DFT results

DFT-r2SCAN gives Au5In2Ge2 (space group C2/m) an energy above hull of 80 meV/atom, a cohesive energy of 3.34 eV/atom, a states at Fermi level of 0.34 per eV per atom, an unenhanced Sommerfeld coefficient of 7.20 mJ/(mol K²), a density of 11.8 g/cm³ and a formation energy with spin-orbit coupling of -0.054 eV/atom.

PBEsol+DMFT gives Co2Se (space group Cmcm) an electronic heat capacity coefficient γ of 18.429 mJ/(mol K²).

PBEsol+DMFT gives monoclinic Fe2PdPtTe8 (space group C2/m) (+1% equibiaxial strain in (001)) an electronic heat capacity coefficient γ of 50.87 mJ/(mol K²).

DFT-r2SCAN predicts that tetragonal BaAu2Zn2 (space group I4/mmm) has an energy above hull of 13 meV/atom, a cohesive energy of 2.91 eV/atom, a states at Fermi level of 0.41 per eV per atom, an unenhanced Sommerfeld coefficient of 4.85 mJ/(mol K²), a density of 9.62 g/cm³ and a formation energy with spin-orbit coupling of -0.552 eV/atom.

DFT-r2SCAN gives tetragonal Ti2FeCo2IrAl2 (space group P-4m2) an energy above hull of 24 meV/atom, a cohesive energy of 5.40 eV/atom, a states at Fermi level of 0.25 per eV per atom, an unenhanced Sommerfeld coefficient of 4.80 mJ/(mol K²), a density of 8.36 g/cm³ and a formation energy with spin-orbit coupling of -0.669 eV/atom.

r2SCAN+U gives tetragonal BiCrSbO6 (space group P4_2nm) a vibrational entropy (50 K) of 10.8 J/(mol K), a vibrational entropy (100 K) of 41.4 J/(mol K), a vibrational entropy (200 K) of 112.5 J/(mol K), a vibrational entropy (298 K) of 174.6 J/(mol K), a vibrational entropy (600 K) of 310.5 J/(mol K) and a vibrational entropy (1000 K) of 420.3 J/(mol K).

PBEsol+DMFT gives TiNbO4 (space group Pmma) an electronic heat capacity coefficient γ of 17.856 mJ/(mol K²).

DFT-r2SCAN predicts that orthorhombic La12MgGe5 (space group Immm) has an energy above hull of 98 meV/atom, a cohesive energy of 4.35 eV/atom, a states at Fermi level of 0.86 per eV per atom, an unenhanced Sommerfeld coefficient of 36.7 mJ/(mol K²) and a density of 5.95 g/cm³.

PBEsol+DMFT gives triclinic W3RuS4 (space group P-1) an electronic heat capacity coefficient γ of 10.120 mJ/(mol K²).

PBEsol+DMFT predicts that orthorhombic WMoRu5Ag (space group Amm2) has an electronic heat capacity coefficient γ of 17.328 mJ/(mol K²).

DFT-r2SCAN gives monoclinic SrO2 (space group C2/c) an isochoric heat capacity (50 K) of 12.0 J/(mol K), an isochoric heat capacity (100 K) of 33.3 J/(mol K), an isochoric heat capacity (200 K) of 54.3 J/(mol K), an isochoric heat capacity (298 K) of 62.4 J/(mol K), an isochoric heat capacity (600 K) of 70.8 J/(mol K) and an isochoric heat capacity (1000 K) of 73.2 J/(mol K). In the lab, SrO2 (I4/mmm) shows a heat capacity of 69 J/(mol K) (298 K).

DFT-r2SCAN gives orthorhombic HfMo5 (space group Cmmm) an energy above hull of 53 meV/atom, a cohesive energy of 5.78 eV/atom, a states at Fermi level of 0.55 per eV per atom, an unenhanced Sommerfeld coefficient of 7.80 mJ/(mol K²), a density of 11.15 g/cm³ and a formation energy with spin-orbit coupling of -0.032 eV/atom.